r2SCAN+rVV10 gives CsRbAu2Se2 (No. 38) an electron occupation of the 5p subshell per cesium atom of 6.0, a centre of gravity of the occupied Cs 5p states with respect to the top of the valence band of -8.55 eV, an electron occupation of the 4p subshell per rubidium atom of 6.0, a centre of gravity of the occupied Rb 4p states with respect to the top of the valence band of -11.33 eV, an electron occupation of the 5d subshell per gold atom of 9.6 and a centre of gravity of the occupied Au 5d states with respect to the top of the valence band of -3.40 eV. r2SCAN meta-GGA gives CoFeN2 (No. 160) a PDOS(EF) of cobalt 3d orbitals per eV per atom of Co of 0.84, a PDOS(EF) of iron 3d orbitals per eV per atom of Fe of 0.63 and a PDOS(EF) of nitrogen 2p orbitals per eV per atom of N of 0.25. r2SCAN meta-GGA gives GdTc3O12 (No. 161) a magnitude of the Tc quadrupole coupling constant of 8.31 MHz and a Tc NQR frequency ν_NQR (highest line) of 1.27 MHz. r2SCAN meta-GGA gives Sc2Co2Ge (Immm) a Vzz at the Sc nucleus of -2.46 ×10²¹ V/m², an asymmetry parameter of the electric field gradient at Sc of 0.89, a magnitude of the Sc quadrupole coupling constant of 13.1 MHz, a Sc NQR frequency ν_NQR (highest line) of 2.56 MHz, a Vzz at the Co nucleus of -1.52 ×10²¹ V/m² and an asymmetry parameter of the electric field gradient at Co of 0.37. r2SCAN meta-GGA gives VCoRhGa (No. 216) an interband contribution to ε2 at 3 eV of 28 and an interband contribution to ε2 at 5 eV of 10. r2SCAN meta-GGA gives Li2SrCu2As2 (No. 166) an interband contribution to ε2 at 3 eV of 9.4 and an interband contribution to ε2 at 5 eV of 7.5. r2SCAN+U predicts that Al3VO6 (No. 15) has a ΔEf of -3.14 eV/atom. HSE06 hybrid DFT gives MgCr2HfS6 (R3) a calculated smallest direct gap of 1.80 eV and a calculated band-gap energy (incl. SOC) of 1.47 eV. HSE06 hybrid DFT predicts that SiB2C4SOClF27 (No. 1) has a calculated energy band gap of 6.19 eV. r2SCAN+rVV10 predicts that R-3c AlF3(10-14) on P-4m2 AlInAs2(112) [zincblende (110)] has a work of separation of 0.86 J/m2, a minimum interfacial distance of 1.82 Å and a potential step due to the interface dipole of 1.42 eV. r2SCAN meta-GGA gives FrBrF4 (No. 71) a Vzz at the Fr nucleus of -8.58 ×10²¹ V/m² and an asymmetry parameter of the electric field gradient at Fr of 0.42. a search for surface states (r2SCAN) predicts that ZrTe3O8 (No. 206) (remark: a learned potential puts a cut that couldn't be used 0.10 J/m² lower; the crystal distorts in a learned potential) has a calculated total in-gap energy width of surface states of 0.95 eV, a calculated extension of filled surface states into the gap from the valence band edge of 0.69 eV and a calculated band gap narrowing due to unoccupied surface states of 0.26 eV.